ordered Mg0.5Hg0.5S (space group Pmc21, #26) by HSE -> computed smallest direct gap 2.19 eV, computed E_gap with SO coupling 2.18 eV, computed minimum vertical band gap in the presence of SOC 2.18 eV